DFT results

r²SCAN predicts that Mn6Al2O (space group P-3m1) has a volume of the unit cell (9 atoms) of 122.1 Å³.
r2SCAN+rVV10 gives Cu8Si (space group Cmcm) a volume of the unit cell of 409.0 Å³ and a number of atoms in the cell of 36.
r2SCAN+rVV10 predicts that Ba2AsSe5 (space group Cm) has a volume of the unit cell of 480.0 Å³ and a number of atoms in the cell of 16.
r2SCAN+rVV10 predicts that TaW3Bi (space group P4/nmm) has a volume of the unit cell (10 atoms) of 192.4 Å³.
GGA-PBE gives Cd2ZnSSe2 (space group Cm) a volume of the unit cell (Z = 2) of 315.6 Å³.
PET-OMAD-S (machine-learned potential) gives Lu3InC (space group Pm-3m) a volume of the unit cell (5 atoms) of 105.3 Å³.
r²SCAN gives Ti2TaC3 (space group Immm) a volume of the unit cell of 125.8 Å³ and a number of formula units Z of 2.
r2SCAN+rVV10 gives CuAuO(SeO3) (space group P-1) a volume of the unit cell of 185.6 Å³ and a number of atoms in the cell of 14.